Calculated properties

monoclinic bismuth diselenide (100)/tetragonal lead titanate (100) interface | r2SCAN+rVV10 | work of separation 0.68 J/m² | shortest distance across 2.30 Å | interface dipole 1.09 eV
rhombohedral antimony telluride (0001)/cubic lead selenide (111) interface | r2SCAN+rVV10 | work of separation 0.36 J/m² | shortest distance across 3.45 Å
Rh(111) on TiO2(100) (rutile structure) | r2SCAN+rVV10 (remark: this method failed a lab check: a work of adhesion's change between two substrates) | work of separation 0.91 J/m² | work of adhesion (at most twice the metal's surface energy) 0.91 J/m² | contact angle 131 degrees
F-43m Li2AgSb(110) on Fd-3m Ge(110) | r2SCAN+rVV10 | work of separation 1.30 J/m² | shortest distance across 2.56 Å | interface dipole -0.697 eV